We ran r2SCAN on CaGaPtSn (C2/m, No. 12) and found that its interband ε<sub>2</sub> at 0.5 eV is 40, its interband ε<sub>2</sub> at 0.75 eV is 41, its interband ε<sub>2</sub> at 1 eV is 27, its interband ε<sub>2</sub> at 1.25 eV is 23, its interband ε<sub>2</sub> at 1.5 eV is 19 and its interband ε<sub>2</sub> at 2 eV is 16.
When BIr<sub>3</sub>Y (Pm-3m, No. 221) is calculated with r2SCAN, the interband ε<sub>2</sub> at 3 eV is 19 and the interband ε<sub>2</sub> at 5 eV is 12.
We ran r2SCAN on Co3Al (Pm-3m) and found that its interband ε<sub>2</sub> at 3 eV is 10 and its interband ε<sub>2</sub> at 5 eV is 6.9.
We ran r2SCAN on FeHf<sub>2</sub>Mn (P4/mmm, No. 123) and found that its interband ε<sub>2</sub> at 0.5 eV is 39, its interband ε<sub>2</sub> at 0.75 eV is 31, its interband ε<sub>2</sub> at 1 eV is 17, its interband ε<sub>2</sub> at 1.25 eV is 14, its interband ε<sub>2</sub> at 1.5 eV is 12 and its interband ε<sub>2</sub> at 2 eV is 8.8.
We ran r2SCAN on RhYZr<sub>2</sub> (P4mm, No. 99) and found that its interband ε<sub>2</sub> at 0.5 eV is 71, its interband ε<sub>2</sub> at 0.75 eV is 45, its interband ε<sub>2</sub> at 1 eV is 37, its interband ε<sub>2</sub> at 1.25 eV is 34, its interband ε<sub>2</sub> at 1.5 eV is 33 and its interband ε<sub>2</sub> at 2 eV is 21.
We ran r2SCAN on Mg2PdAg (P4/mmm) and found that its interband ε<sub>2</sub> at 0.5 eV is 50, its interband ε<sub>2</sub> at 0.75 eV is 25, its interband ε<sub>2</sub> at 1 eV is 10, its interband ε<sub>2</sub> at 1.25 eV is 4.7, its interband ε<sub>2</sub> at 1.5 eV is 3.0 and its interband ε<sub>2</sub> at 2 eV is 3.5.
When Ca2Au3Al4Si (P-4m2) is calculated with r2SCAN, the interband ε<sub>2</sub> at 3 eV is 12 and the interband ε<sub>2</sub> at 5 eV is 5.0.
We ran r2SCAN on Y2PdPt9 (P4/mmm) and found that its interband ε<sub>2</sub> at 3 eV is 16 and its interband ε<sub>2</sub> at 5 eV is 9.2.
We ran r2SCAN on Ag<sub>2</sub>AlS<sub>4</sub>Zn (I-4, No. 82) and found that its interband ε<sub>2</sub> at 3 eV is 0.63 and its interband ε<sub>2</sub> at 5 eV is 4.7.
We ran r2SCAN on Au<sub>8</sub>ScZn<sub>2</sub> (C2/m, No. 12) and found that its interband ε<sub>2</sub> at 3 eV is 11 and its interband ε<sub>2</sub> at 5 eV is 5.8.
We ran r2SCAN on AuBaGaPdSn (P4/nmm, No. 129) and found that its interband ε<sub>2</sub> at 0.5 eV is 69, its interband ε<sub>2</sub> at 0.75 eV is 40, its interband ε<sub>2</sub> at 1 eV is 25, its interband ε<sub>2</sub> at 1.25 eV is 25, its interband ε<sub>2</sub> at 1.5 eV is 22 and its interband ε<sub>2</sub> at 2 eV is 12.
We ran r2SCAN on CaGa<sub>2</sub>IrPd (P4/nmm, No. 129) and found that its interband ε<sub>2</sub> at 3 eV is 9.5 and its interband ε<sub>2</sub> at 5 eV is 4.6.
When Nb<sub>6</sub>O<sub>13</sub> (C2/m, No. 12) is calculated with r2SCAN, the interband ε<sub>2</sub> at 3 eV is 1.6 and the interband ε<sub>2</sub> at 5 eV is 4.2.
We ran r2SCAN on Ti4AuC2S (P-6m2) and found that its interband ε<sub>2</sub> at 3 eV is 12 and its interband ε<sub>2</sub> at 5 eV is 11.
We ran r2SCAN on Mg<sub>4</sub>Pt<sub>3</sub>Rh (P4/mmm, No. 123) and found that its interband ε<sub>2</sub> at 0.5 eV is 88, its interband ε<sub>2</sub> at 0.75 eV is 69, its interband ε<sub>2</sub> at 1 eV is 44, its interband ε<sub>2</sub> at 1.25 eV is 33, its interband ε<sub>2</sub> at 1.5 eV is 23 and its interband ε<sub>2</sub> at 2 eV is 14.
When Co<sub>3</sub>Cr<sub>2</sub>Zn (P4/mmm, No. 123) is calculated with r2SCAN, the interband ε<sub>2</sub> at 3 eV is 26 and the interband ε<sub>2</sub> at 5 eV is 6.4.